Computed values

## Ba7Hf(BO3)6 in R-3
r2SCAN meta-GGA results
electron Frohlich coupling: 3.59
electron polaron binding: 180 meV
electron polaron mass: 1.6 m_e
mean longitudinal polar phonon: 48 meV

## triclinic C13H15FO2 in P-1
r2SCAN+rVV10 results
nearest neighbours (C–H): 1.08 Å
nearest neighbours (C–F): 1.36 Å
nearest neighbours (C–C): 1.38 Å
nearest neighbours (C–O): 1.40 Å